Q: What does r²SCAN give for monoclinic Pd6Au2In (space group C2/m, No. 12)?
A: The energy above the convex hull is 22 meV/atom, the atomisation energy per atom is 4.02 eV/atom, the electronic DOS g(EF) is 0.61 per eV per atom, the unenhanced Sommerfeld coefficient γ is 12.87 mJ/(mol K²), the density is 13.27 g cm⁻³ and the DFT+SOC formation energy is -0.261 eV/atom.